formula  symmetry  theory  result
BiI2Br  C2/m  r2SCAN+rVV10  average energy of the polar LO modes 15 meV; zero-frequency permittivity ε(0) used in polaron modelling 39.3
SrGeN2  I-42d  DFT (r2SCAN)  average energy of the polar LO modes 58 meV